DFT (LDA) run on RuGaGe (F-43m) finished: formation energy = -0.10 eV per atom